First-principles data

Compound & Space group & Method & Remark & Result \\
\hline
glassy (SiO$_{2}$)$_{0.94}$(CaO)$_{0.06}$ & - & r²SCAN+rVV10 & a learned potential made the glass & S$_{vib}$(300 K) 1.72 k_B per atom; zero-point vibrational energy 103 meV/atom \\
PtO$_{2}$N$_{2}$ & R$\bar{3}$m & r²SCAN+rVV10 & - & C$_{V}$ at 50 K 26.5 J/(mol K); C$_{V}$ at 100 K 50.0 J/(mol K); C$_{V}$ at 200 K 76.5 J/(mol K); C$_{V}$ at 298 K 92.5 J/(mol K); C$_{V}$ at 600 K 110.0 J/(mol K); C$_{V}$ at 1000 K 117.0 J/(mol K) \\
UPSe & P4/nmm & r2SCAN meta-GGA & - & hull distance 0.0 meV/atom; cohesive energy of the solid 5.10 eV per atom; D(E$_{F}$) 0.63 per eV per atom; bare Sommerfeld coefficient 4.44 mJ/(mol K²); mass density 8.85 g/cc; formation energy with SOC -1.304 eV per atom \\
Ti$_{3}$Si & Cmcm & r2SCAN meta-GGA & - & hull distance 47 meV/atom; cohesive energy of the solid 5.17 eV per atom; D(E$_{F}$) 0.43 per eV per atom; bare Sommerfeld coefficient 4.08 mJ/(mol K²); mass density 4.58 g/cc \\